DFT results

Formula  Space group  Method  Result
LaMg6Ge2  P4/mmm  r2SCAN  unit cell volume 201.9 Å³; number of atoms in the cell 9
ZnCdS2Cl  P-3m1, No. 164  rev-vdW-DF2  unit cell volume (10 atoms) 224.6 Å³